DFT results

r2SCAN gives Pd6Ag3Ge [C2/m] a bulk modulus of 143 GPa. HSE06 predicts that YNpBr6 [No. 5] has a calculated band gap of 3.34 eV. r²SCAN+rVV10 predicts that Tl2UTe3 [No. 12] has an electrons per atom (filled shells, Te 5s) of 1.7, a band centre from the Fermi level (filled shells, Te 5s) of -10.67 eV, an electrons per atom (filled shells, Te 5p) of 4.3 and a band centre from the Fermi level (filled shells, Te 5p) of -2.14 eV. r2SCAN predicts that nitrogen substituting for oxygen (N_O) in a sheet of NiO2 (1 of 24 replaced) has a calculated widest gap near the Fermi level of 1.098 eV and a calculated gap between filled and empty levels of 1.098 eV. r2SCAN gives CsK6NaGe4Si4 [No. 61] a volume of 32.5 Å³ per atom. HSE06 predicts that Ba2Re6S11 [No. 167] has a calculated band gap of 2.06 eV. HSE06 gives GaTeF [No. 58] a calculated least direct gap of 3.05 eV, a calculated band gap with spin-orbit coupling of 2.68 eV and a calculated least direct gap with spin-orbit coupling of 2.79 eV. r²SCAN+rVV10 predicts that hexagonal Mg(0001) grown on cubic antiperovskite Ca3PN(110) (remark: this method failed a lab check: work of separation) has a work of separation of 0.837 J/m². r2SCAN predicts that Na5Er4Si4O16F [No. 82] has an isochoric specific heat at 298 K of 0.471 J/(g K). r2SCAN predicts that YZn9Al2 [I41/amd] has a states at the Fermi level of 0.22 per eV per atom. r²SCAN+rVV10 predicts that NaAs4O6At [No. 191] has an electron density of states mass of 0.44 m_e, an effective density of conduction states at 300 K of 7.4e+18 per cm³, a distance to the next conduction band of 0.07 eV, a hole mass of 0.83 m_e, a hole density of states mass of 1.9 m_e and an effective density of valence states at 300 K of 6.8e+19 per cm³. r²SCAN with HSE06's shift gives non-crystalline Si0.73B0.27Ox (remark: a learned potential made the glass) a calculated Tauc gap of 8.101 eV and a refractive index at 633 nm of 1.458. r2SCAN predicts that SnH5C2PO3 [No. 9] has a powder d of 0.99 pm/V, a largest d with pump and harmonic polarised alike of 1.77 pm/V and a Miller ratio of 0.131 pm/V. r2SCAN predicts that CaSn2F6 [No. 15] has a field gradient Vzz (Ca) of -1.39 ×10²¹ V/m², a field gradient's asymmetry (Ca) of 0.75, a quadrupole coupling size (Ca) of 1.37 MHz, a highest NQR line (Ca) of 0.275 MHz, a field gradient Vzz (Sn) of -19.0 ×10²¹ V/m² and a field gradient's asymmetry (Sn) of 0.27. HSE06 gives ZrTi2H4 [Fd-3m] a calculated gap between filled and empty levels of 0.076 eV. r2SCAN predicts that ScSe [No. 194] has a formation energy of -1.73 eV per atom.